First-principles data

According to r²SCAN, Cu2Ge(PO4)2(OH)2·4H2O (P21/c) has a hole effective mass along the b axis of 9.7 m_0. At the r²SCAN+rVV10 level, K3NaMgCl6 (potassium sodium magnesium chloride) (R-3c, No. 167) shows a valence-band hole effective mass within the ab plane of 6.8 m_0 and a hole effective mass along the c axis of 12 m_0.